Computed values

Compound	Space group	Method	Result
AgZn	P4/mmm	RPBE	volume of the conventional unit cell 33.51 Å³; number of formula units Z 1; volume per atom 16.76 Å³
MgCoO$_{2}$	P4/m	r2SCAN+U	unit cell volume 189.8 Å³; number of atoms in the cell 20
Na$_{4}$AgCoO$_{4}$	Pmn2$_{1}$	PBE+U	volume of the conventional unit cell 298.8 Å³; number of formula units Z 2; volume per atom 14.94 Å³
TlCuSe	P6$_{3}$/mmc	r2SCAN+rVV10	volume of the unit cell (Z = 2) 139.7 Å³